| Formula | Symmetry | Method | Result |
|---|---|---|---|
| chalcopyrite silver indium diselenide | - | r²SCAN+D3(BJ)-ATM | cell volume (16 atoms) 443.5 Å³ |
| YCuO3 | R-3c, No. 167 | PBEsol | cell volume (hexagonal axes) 315.2 Å³; number of formula units Z 6 |
| Mg3La | Pm-3m, No. 221 | LDA | cell volume 104.7 Å³; number of formula units Z 1 |
| ZrPdSn | F-43m | vdW-DF3-opt2 | cell volume (12 atoms) 255.1 Å³ |
| Hg2Mg4S2Te3Se | Cm, No. 8 | r2SCAN | cell volume 703.2 Å³; number of atoms in the cell 24; volume per atom 29.30 Å³ |
| ZnN | F-43m, No. 216 | BEEF-vdW | cell volume 99.08 Å³; number of formula units Z 4 |
| HfO2 (hafnium dioxide) | Pbcn, No. 60 | optB88-vdW | cell volume 144.9 Å³; number of formula units Z 4 |
| NaScPuCl6 | P-31c | r²SCAN+U | cell volume 491.8 Å³; number of atoms in the cell 18 |
| ordered LaAl0.75Ga0.25 | C2/m, No. 12 | r²SCAN+SOC | cell volume 420.0 Å³; number of atoms in the cell 16; volume per atom 26.25 Å³ |
| Sr2MnReO6 | I4/mmm, No. 139 | r2SCAN | cell volume (Z = 2) 244.0 Å³ |
| Ti2NbAl5 | Pmmm, No. 47 | r2SCAN | cell volume (8 atoms) 127.5 Å³ |
| Ca5SSe4 | Immm, No. 71 | r2SCAN | cell volume 512.6 Å³; number of formula units Z 2; volume per atom 25.63 Å³ |